DFT results

According to r2SCAN, HfZrNb2N4 (space group I-4m2) has a cell volume V of 180.4 Å³ and a number of atoms in the cell of 16.